La4SbAs3 (Pmmm) by r2SCAN+rVV10 => resistivity times mean free path along worst axis 642 ×10⁻¹⁶ Ω m²
corundum-type Mg4Ta2O9 by PBE+D3 (remark: the highest of several in any direction) => LO phonon at Γ 790 cm⁻¹